Within r²SCAN+U, NaZn3V4O12 in R-3 is found to have a modulus of rigidity of 114 GPa and a Young's modulus E of 290 GPa.

FeNi3P2 in Ibam was studied in r2SCAN, where its modulus of rigidity equals 68.8 GPa, its Young's modulus E equals 186 GPa, its lateral contraction ratio ν equals 0.35, its volumetric mass density equals 7.30 g/cm³, its bulk modulus equals 202 GPa and its universal elastic anisotropy index equals 0.53.

Cs2Mg(SeO4)2·6H2O in P21/c was studied in r2SCAN, where its modulus of rigidity equals 8.5 GPa, its Young's modulus E equals 22.8 GPa, its lateral contraction ratio ν equals 0.34, its volumetric mass density equals 2.96 g/cm³, its bulk modulus equals 24.2 GPa and its universal elastic anisotropy index equals 0.99.